Y2Ni2S5 [Immm] | r2SCAN+rVV10 | magnetic moment: 0.00 μB/formula unit
NaFe3O2N2 [#7] | r2SCAN meta-GGA | magnetic moment: 0.00 μB/formula unit
Bi2Th3Te5 [#217] | r2SCAN+rVV10 | magnetic moment: 0.78 μB/formula unit
ZnFeMoO4 [#74] | r2SCAN+U | magnetic moment: 0.00 μB/formula unit
Sc4SeS2 [#166] | r2SCAN meta-GGA | magnetic moment: 0.00 μB/formula unit
V4S5Te3 [#156] | r2SCAN+D3(BJ) (remark: another spin order may be lower) | magnetic moment: 4.47 μB/formula unit
Ni8ZnSn2 [#71] | r2SCAN meta-GGA | magnetic moment: 2.07 μB/formula unit
CsNaRu3As3 [#99] | GGA-PBEsol | magnetic moment: 0.00 μB/formula unit